Simulation summary

Task: estimate the r²SCAN+rVV10 result for cubic Pt(100) deposited on monoclinic Ta2Se3(10-1), fit 2.
Answer: work of separation per unit area 1.81 J/m^2, smallest cross-interface atomic separation 2.36 Å and interfacial contact potential 1.23 eV

Task: estimate the r²SCAN+rVV10 result for cubic GaAs(110) deposited on cubic CaSe(100).
Answer: work of separation per unit area 0.283 J/m^2, smallest cross-interface atomic separation 3.36 Å and potential step due to the interface dipole 0.279 eV

Task: estimate the r²SCAN+rVV10 result for R-3 SbI3(0001) on R-3m YOF(0001).
Answer: work of separation per unit area 0.23 J/m^2, smallest cross-interface atomic separation 3.17 Å and potential step due to the interface dipole -0.05 eV

Task: estimate the r²SCAN+rVV10 result for tetragonal LaCuOSe(101) deposited on monoclinic Lu2SiO5(11-1).
Answer: work of separation per unit area 1.32 J/m^2, smallest cross-interface atomic separation 2.12 Å and potential step due to the interface dipole -0.24 eV

Task: estimate the r²SCAN+rVV10 result for monoclinic GdTaO4(001) deposited on orthorhombic GeF2(100).
Answer: work of separation per unit area 0.75 J/m^2, smallest cross-interface atomic separation 1.83 Å and potential step due to the interface dipole -0.05 eV

Q: What does r²SCAN+rVV10 give for a film of Bi(0001) on Ru-ended RuSi(111) (caesium chloride structure)?
A: The interface separation energy is 1.93 J/m^2, the contact angle is 0 ° and the equilibrium interfacial distance d_0 is 1.42 Å.

Task: estimate the r²SCAN+rVV10 result for TiO2(110) (P4_2/mnm) deposited on tetragonal ZrSiO4(100).
Answer: work of separation per unit area 0.744 J/m^2, smallest cross-interface atomic separation 2.11 Å and potential step due to the interface dipole 0.395 eV

Task: estimate the r²SCAN+rVV10 result for orthorhombic PtSi(100) deposited on tetragonal Ba2SnO4(001) (remark: this method failed a lab check: work of separation).
Answer: work of separation per unit area 1.27 J/m^2